Simulation summary

CsRbAgSb (#40), +1.5% biaxial strain in the (001) plane; r2SCAN; softest optical mode frequency at q = 0 (negative if unstable): 31.67 cm^-1; ε_∞ (isotropic average): 5.995; isotropically averaged refractive index n(λ → ∞): 2.449
Yb3Pd4 (R-3); r2SCAN; partial DOS of Yb 5d states at E_F per eV and Yb atom: 0.37; partial DOS of Yb 4f states at E_F per eV and Yb atom: 4.21; partial DOS of Pd 4d states at E_F per eV and Pd atom: 0.15
Rb3Mg2SnBr9 (P-3m1); r2SCAN+rVV10; 4p orbital population per Rb atom (occupied states): 6.0; band center ε_4p − E_VBM of occupied Rb states: -10.38 eV; 5s orbital population per Sn atom (occupied states): 1.9; band center ε_5s − E_VBM of occupied Sn states: -4.75 eV; 5p orbital population per Sn atom (occupied states): 1.5; 4p orbital population per Br atom (occupied states): 5.7
RhSbSe (#198); r2SCAN; B_0: 123 GPa
MgTiPdPt (#216); r2SCAN; partial DOS of Ti 3d states at E_F per eV and Ti atom: 1.44; partial DOS of Pd 4d states at E_F per eV and Pd atom: 0.34; partial DOS of Pt 5d states at E_F per eV and Pt atom: 0.40
NbW3S8 (#6), substitutional Bi impurity at the S site (BiS) (site 7 of 8), 1 in 32; GFN1-xTB (tight binding); mean density of states in a window of roughly ±0.4 eV centred on E_F: 0.395 states/eV per atom
Li3ScTi2Se6 (#12); r2SCAN; saturation magnetic polarisation J_s: 0.099 T; DOS spin polarization at E_F: 100 %
CaLa2Ni6 (P-3m1); r2SCAN; mean atomic volume: 15.8 A^3/atom
Sb4Se3 (#166), p-type carriers; HSE06+SOC; thermopower S with 1e+18 carriers/cm³ at 900 K: 3 uV/K; thermopower S with 1e+19 carriers/cm³ at 900 K: 17 uV/K; thermopower S with 1e+20 carriers/cm³ at 900 K: 96 uV/K; thermopower S with 1e+21 carriers/cm³ at 900 K: 40 uV/K
Na2BaSiSe4 (#121), neutral vacant Na site (VNa), 32-atom cell; HSE06; calculated maximum bandgap in the neighbourhood of the Fermi energy: 3.005 eV; calculated occupied-unoccupied gap: 0.000 eV
Zr3Ru2Pd (#123); r2SCAN; B_0: 173 GPa
Cs2GeCl5F (#107); r2SCAN+rVV10; 5p orbital population per Cs atom (occupied states): 6.0; band center ε_5p − E_VBM of occupied Cs states: -5.79 eV; 4s orbital population per Ge atom (occupied states): 1.0; band center ε_4s − E_VBM of occupied Ge states: -8.73 eV; 4p orbital population per Ge atom (occupied states): 1.1; band center ε_4p − E_VBM of occupied Ge states: -3.87 eV
BiCo2O6 (P-31m); r2SCAN+U; mean atomic volume: 10.2 A^3/atom
EuAl (#59); r2SCAN; elastic constant C44: 17.0 GPa; elastic constant C55: 27.3 GPa; elastic constant C66: 24.8 GPa
C2/c Ta2O5 (110)/Pm-3m SrTiO3 (100) heterostructure; r2SCAN+rVV10 with HSE06 band edges; valence band lineup (Ta2O5 measured from SrTiO3): -0.269 eV; conduction band lineup (Ta2O5 measured from SrTiO3): 1.08 eV
Y2MgZn2 (#127); r2SCAN; unscreened plasma energy of the conduction electrons: 3.42 eV; minimum Drude plasma frequency over polarization directions: 2.64 eV; position of the lowest plasmon resonance: 12.72 eV; −ε_1/ε_2 at 633 nm: 0.25; total solar absorptance of an opaque surface: 38 %; fraction of daylight transmitted by a 10-nm-thick film: 31 %
VRuGe (#164); r2SCAN; electronic density of states at the Fermi level N(E_F): 0.64 per eV per atom
Ba2Pd6SiB (#166); r2SCAN; ρλ along the worst axis: 39.9 ×10⁻¹⁶ Ω m²
Cu4GaSn (#63); r2SCAN; unscreened plasma frequency: 6.52 eV; Fermi-surface rms average of v_F: 9.34 ×10⁵ m/s; λ × ρ_0: 11.3 ×10⁻¹⁶ Ω m²; smallest intraband plasma frequency: 5.35 eV; maximum Drude plasma frequency: 7.20 eV; electrical resistivity times electron mean free path (ρ·λ) for transport along the best axis: 9.72 ×10⁻¹⁶ Ω m²
MgCu5 (#191); PBEsol; electrical resistivity at 300 K: 6.3 μΩ-cm
In4Al2AsPSb4 (C2), at 2 GPa; PBEsol (remark: without LO-TO splitting); highest optical phonon frequency at Γ: 360 cm^-1
LaEu3Si4 (#25); r2SCAN; average QTAIM atomic volume of La: 25.4 Å³; average QTAIM atomic volume of Eu: 22.2 Å³; average QTAIM atomic volume of Si: 27.4 Å³
KCdInCl4 (#11); r2SCAN+rVV10; EFG V_zz (K): -1.12 ×10²¹ V/m²; EFG asymmetry (K): 0.72; magnitude of the K quadrupole coupling constant: 1.63 MHz; highest-frequency K NQR line: 0.885 MHz; EFG V_zz (Cd): 4.05 ×10²¹ V/m²; EFG asymmetry (Cd): 0.83
HfIn2 (#65), (010) facet, 13.5 Å film; HSE06; work function: 3.85 eV
Cu4InB6Se6 (R-3), temperature: 300; Boltzmann equation in r2SCAN; mean relative phonon linewidth at 300 K (BTE, r2SCAN): 4.60 %
TaTiAlMo5 (I4mm); PET-OMat-S (machine-learned potential); elastic modulus C44: 55.77 GPa; VRH Poisson's ratio: 0.368; isotropic aggregate V_P: 5.289 km s⁻¹; aggregate shear-wave velocity V_S: 2.417 km s⁻¹; Debye temperature from elastic wave velocities: 321.9 K
ZrRuPdIn (#216); r2SCAN (remark: elastically unstable); ρ: 9.93 g/cm3
InTe2Se (#11), at 300 K; r2SCAN+rVV10 (remark: metallic, and in good metals electrons carry most of the heat; the lattice part leaves out scattering by electrons, so may be too high); κ_ph ∥ a: 2.2 W/(m·K); lattice thermal conductivity κ_l in the b direction: 2.1 W/(m·K); c-axis phonon thermal conductivity k_ph: 0.46 W/(m·K)
K2Cu2GeS4 (P2/c), electrons; r2SCAN+SOC; (S²σ/τ)_max at T = 300 K subject to abs(S) ≥ 100 μV/K: 2.6 ×10¹⁰ W/(m K² s)
LiTi6N8 (Fm-3m); r2SCAN; B_0: 272 GPa
CaMnCoC2 (#119); r2SCAN+SOC; magnetocrystalline anisotropy energy per unit volume: 0.75 MJ/m³; magnetocrystalline anisotropy (MCA): 0.28 meV per magnetic atom
KCaAsI6 (P312); r2SCAN+rVV10; mean atomic volume: 42.1 A^3/atom